Calculated properties

Task: estimate the PBEsol result for strontium aluminum niobate (Sr$_2$AlNbO$_6$) (#123) (uniaxially strained by +2% along [001], zero transverse strain).
Answer: strain energy 3.867 meV per atom and axial stress under uniaxial loading (tensile positive) 5.165 GPa

Task: estimate the MACE-MPA-0 (machine-learned potential) result for Y$_2$AgCd (#123) (under biaxial strain of +3.6% in the (001) plane, other dimensions fixed).
Answer: strain energy 24.67 meV per atom and ⟨σ$_∥$⟩ (tension positive) 4.041 GPa

Task: estimate the r2SCAN result for RuIn$_3$ (#136) (biaxially strained by -1.2% in the (110) plane).
Answer: strain energy 3.695 meV per atom and ⟨σ$_∥$⟩ (tension positive) -2.230 GPa

Task: estimate the MACE-MPA-0 (machine-learned potential) result for YScIn$_2$N$_4$ (#166) (uniaxially strained by +1.6% along [0001], zero transverse strain).
Answer: strain energy 2.209 meV per atom and axial stress under uniaxial loading (tensile positive) 3.441 GPa

Task: estimate the r²SCAN+D3(BJ)+SOC result for BaCa$_4$Cd (#123) (biaxially strained by -3% in the (001) plane) (remark: doubtful).
Answer: strain energy 5.460 meV per atom

Task: estimate the r²SCAN+D4 result for wurtzite indium(III) arsenide (#186) (biaxially strained by -4.5% in the (0001) plane).
Answer: strain energy 49.64 meV per atom and ⟨σ$_∥$⟩ (tension positive) -6.589 GPa

Q: What does PET-OMat-S (machine-learned potential) give for HfPd2In (P4/mmm) (+0.75% uniaxial strain along [100])?
A: The strain energy is 0.232 meV per atom and the axial stress under uniaxial loading (tensile positive) is 0.495 GPa.

Task: estimate the PBEsol result for Rb$_2$NaInI$_4$ (#10) (biaxially strained by +0.75% in the (100) plane).
Answer: strain energy 0.218 meV per atom and ⟨σ$_∥$⟩ (tension positive) 0.110 GPa